Calculated properties

orthorhombic ordered Mg0.8Zn0.2Se in Cmc21, #36; HSE06; theoretical least direct gap 3.38 eV
trigonal rubidium copper platinum chloride (RbCuPtCl6) in P312, #149; HSE06; theoretical least direct gap 1.48 eV; theoretical band gap with spin-orbit coupling 1.44 eV; theoretical least direct gap with spin-orbit coupling 1.49 eV